| Compound | Space group | Case | Functional | Remark | Result |
|---|---|---|---|---|---|
| Zr3Ni20B6 | Fm-3m | - | r²SCAN | - | bulk modulus 237 GPa |
| Pb2HgSSe2 | Imm2 | - | LDA | - | volume 24.6 Å3/atom |
| film of P6_3/mmc Zr (10-10) on I-42m Zr3GeO8 (001) | - | - | r2SCAN+rVV10 | this method failed a lab check: work of separation | W_sep 3.91 J m-2 |
| Sr2Au4InSn3 | P-4m2 | - | r²SCAN | - | DOS at the Fermi level 0.38 per eV per atom |
| C22H24CuN14O6 | P-1 | - | HSE06 | - | calculated E_gap 3.78 eV |
| zinc-blende boron arsenide | - | interstitial Hf diffusion, q = +2 | CCSD(T) embedded in RPA+ | r2SCAN's value in the smaller cell, where this and the later corrections are taken, differs from the larger cell's by 0.24 eV; The region's orbitals weren't clearly set apart from the rest in both structures, so the two regions may not be alike; The program warned of embedding_orbital_count_uncertain; this method missed its lab check | migration energy barrier for 3D percolation 2.48 eV |
| Eu2HgSeTe2 | I4/mmm | - | r²SCAN | - | volume 32.0 Å3/atom |
| Bi2CN2O2 | P-3m1 | - | LDA | - | calculated minimum direct energy gap 2.358 eV |
| Ca2CuAu4Ge3 | P-4m2 | - | r²SCAN | - | real part of the dielectric function at 633 nm -4.4; ε_2 at 633 nm 15 |
| GdAuAs2 | Pnma | - | r²SCAN | - | DOS at the Fermi level 0.10 per eV per atom |
| Ba(OCN)I | Pnma | - | r²SCAN | - | specific heat at constant volume at 298 K 0.318 J/(g K) |
| Ni8IrPt2 | P-1 | iridium-193 Mössbauer spectra | r²SCAN | - | Ir isomer shift relative to Ir metal 0.61 mm/s |
| YZrSb | I4/mmm | - | r2SCAN+rVV10 | - | magnetization M 0.11 μ_B/atom |
| CdNiSnSe4 | I-4 | - | PBEsol | not the ground state; without LO-TO splitting | highest Γ-point phonon frequency 238 cm^-1 |
| perovskite CaRhO3 | - | - | r²SCAN | - | calculated E_gap 0.00 eV |
| Nd6N3S4Br | Pnma | - | r2SCAN shifted to the HSE06 gap | - | static refractive index n(0) 2.48; electronic part of the relative permittivity (ε_el) 6.17; RI at 589 nm 2.65; birefringence in the long-wavelength limit 0.046; birefringence value (Δn) at λ = 589 nm 0.068; E_onset (direct absorption, α = 1/μm) 2.51 eV |
| CuPt-ordered Ga0.5Al0.5As | - | under biaxial strain of -0.75% in the (0001) plane | PBEsol | - | strain-induced change in total energy 1.434 meV atom⁻¹; ⟨σ_∥⟩ (tension positive) -1.227 GPa |
| NbSe2I2 | C2/m | sheet, 2 layers | HSE06+D3 | - | surface electron affinity (EA) 3.80 eV |
| SbAs3Te6 | P2_1/m | Te vacancy, at (0.57, 0.25, 0.9), Wyckoff 2e, for the growth condition that minimizes the defect's E_f | r2SCAN+rVV10 with HSE06 band edges | further charges may be stable | defect formation energy ΔH_D,q (q = +2, E_F = E_V) 0.61 eV; defect formation energy ΔH_D,q (q = 0, E_F = E_V) 1.56 eV |
| ZrNb2V9 | R-3m | - | r²SCAN | - | unscreened Drude plasma energy 2.20 eV; lowest principal unscreened plasma frequency 1.76 eV; energy of the lowest plasmon mode 9.80 eV; solar absorptance of an opaque sample 37 %; visible transmittance T_vis at a film thickness of 10 nm 14 %; hyperbolic window width 0.00 eV |
| Pm-3m TbZn(110) on P21/c La2SiO5(100) | - | - | r2SCAN+rVV10 with HSE06 band edges | this method failed a lab check: a barrier's change between two metals on one substrate; 4f levels left out | barrier height Φ_Bp 5.20 eV |
| CuPt | P4/nmm | - | HSE06 | - | calculated E_gap 0.00 eV |
| Ru2B3 | P6_3/mmc | S incorporated on the B sublattice (6-fold site), 1-in-24 replacement | HSE06 | - | energy of substitution 2.47 eV |
| SrAl2Y | Fm-3m | - | LDA | - | elastic stiffness c44 56.76 GPa; ν_H 0.246; longitudinal wave velocity of the polycrystalline aggregate 4.928 km/s; transverse acoustic velocity v_T in polycrystalline form 2.859 km/s; θ_D from the mean sound velocity 324.1 K |